Simulation summary

K₂CoBr₆ in R3̄m | r2SCAN+U+rVV10 | energy above hull: 108 meV/atom | states at Fermi level: 0.48 per eV per atom | unenhanced Sommerfeld coefficient: 10.08 mJ/(mol K²) | density: 4.02 g/cm³
ScZrSnC in P63mc | r2SCAN meta-GGA | energy above hull: 7 meV/atom | cohesive energy: 6.00 eV/atom | states at Fermi level: 0.25 per eV per atom | unenhanced Sommerfeld coefficient: 2.32 mJ/(mol K²) | density: 6.11 g/cm³ | formation energy with spin-orbit coupling: -0.850 eV/atom
AgNi₃O₂F₆ in P3̄m1 | r2SCAN+U | energy above hull: 218 meV/atom | states at Fermi level: 0.22 per eV per atom | unenhanced Sommerfeld coefficient: 6.4 mJ/(mol K²) | density: 4.77 g/cm³
PbCoRuO₆ in P312 | r2SCAN+U | energy above hull: 32 meV/atom | states at Fermi level: 0.14 per eV per atom | unenhanced Sommerfeld coefficient: 2.97 mJ/(mol K²) | density: 7.66 g/cm³ | formation energy with spin-orbit coupling: -1.091 eV/atom
BaSnBi₂ in Cmcm | r2SCAN+rVV10 | energy above hull: 110 meV/atom | cohesive energy: 3.20 eV/atom | states at Fermi level: 0.43 per eV per atom | unenhanced Sommerfeld coefficient: 4.00 mJ/(mol K²) | density: 8.11 g/cm³ | formation energy with spin-orbit coupling: -0.512 eV/atom
Ti₂Rh₉Zn in P4/mmm | r2SCAN meta-GGA | energy above hull: 29 meV/atom | cohesive energy: 5.49 eV/atom | states at Fermi level: 0.96 per eV per atom | unenhanced Sommerfeld coefficient: 27.1 mJ/(mol K²) | density: 10.85 g/cm³
MnPaO₅ in C2/c | r2SCAN meta-GGA | energy above hull: 202 meV/atom | cohesive energy: 5.99 eV/atom | states at Fermi level: 0.53 per eV per atom | unenhanced Sommerfeld coefficient: 8.68 mJ/(mol K²) | density: 6.82 g/cm³ | formation energy with spin-orbit coupling: -2.605 eV/atom
CaCuP₂ in Cmcm | r2SCAN meta-GGA | energy above hull: 121 meV/atom | cohesive energy: 3.85 eV/atom | states at Fermi level: 0.25 per eV per atom | unenhanced Sommerfeld coefficient: 2.36 mJ/(mol K²) | density: 3.96 g/cm³